Calculated properties

ZrVMo14 [Cmmm] by r2SCAN → absorptive part of the interband relative permittivity at 3 eV 23, absorptive part of the interband relative permittivity at 5 eV 16
monoclinic Al3 Pd1 Y1 [P2₁/m] by r2SCAN → absorptive part of the interband relative permittivity at 3 eV 14, absorptive part of the interband relative permittivity at 5 eV 7.2
orthorhombic Ga2 Ge2 In1 Rh1 Sc3 [Amm2] by r2SCAN → absorptive part of the interband relative permittivity at 3 eV 18, absorptive part of the interband relative permittivity at 5 eV 9.5
hexagonal Ge6 V6 Y1 [P6/mmm] by r2SCAN → absorptive part of the interband relative permittivity at 0.5 eV 62, absorptive part of the interband relative permittivity at 0.75 eV 59, absorptive part of the interband relative permittivity at 1 eV 42, absorptive part of the interband relative permittivity at 1.25 eV 32, absorptive part of the interband relative permittivity at 1.5 eV 23, absorptive part of the interband relative permittivity at 2 eV 17
tetragonal Ga2 La1 Ru2 [I4/mmm] by r2SCAN → absorptive part of the interband relative permittivity at 3 eV 13, absorptive part of the interband relative permittivity at 5 eV 7.2
cubic Al1 Hf2 Mo1 [Fm3̄m] by r2SCAN → absorptive part of the interband relative permittivity at 3 eV 23, absorptive part of the interband relative permittivity at 5 eV 8.0
Ca2Zn3Al5 [Ibam] by r2SCAN → absorptive part of the interband relative permittivity at 0.5 eV 22, absorptive part of the interband relative permittivity at 0.75 eV 26, absorptive part of the interband relative permittivity at 1 eV 21, absorptive part of the interband relative permittivity at 1.25 eV 16, absorptive part of the interband relative permittivity at 1.5 eV 25, absorptive part of the interband relative permittivity at 2 eV 25
tetragonal Ca2 Ga12 Pt1 [P4/mmm] by r2SCAN → absorptive part of the interband relative permittivity at 0.5 eV 36, absorptive part of the interband relative permittivity at 0.75 eV 38, absorptive part of the interband relative permittivity at 1 eV 41, absorptive part of the interband relative permittivity at 1.25 eV 29, absorptive part of the interband relative permittivity at 1.5 eV 28, absorptive part of the interband relative permittivity at 2 eV 28
orthorhombic Ru3 Y3 Zn1 [Cmcm] by r2SCAN → absorptive part of the interband relative permittivity at 3 eV 15, absorptive part of the interband relative permittivity at 5 eV 6.8
tetragonal Pd1 Rh6 Ru1 [P4/mmm] by r2SCAN → absorptive part of the interband relative permittivity at 3 eV 17, absorptive part of the interband relative permittivity at 5 eV 4.1
orthorhombic Al1 Ga1 Zn1 [Amm2] by r2SCAN → absorptive part of the interband relative permittivity at 0.5 eV 80, absorptive part of the interband relative permittivity at 0.75 eV 75, absorptive part of the interband relative permittivity at 1 eV 37, absorptive part of the interband relative permittivity at 1.25 eV 51, absorptive part of the interband relative permittivity at 1.5 eV 56, absorptive part of the interband relative permittivity at 2 eV 36
tetragonal Ag1 Ge2 Sr1 Zn1 [I4̄m2] by r2SCAN → absorptive part of the interband relative permittivity at 3 eV 15, absorptive part of the interband relative permittivity at 5 eV 6.8